{"compound": "Na2S3Zr", "space_group": "C2/m, no. 12", "method": "r2SCAN+rVV10", "calculated band gap [eV]": 2.11}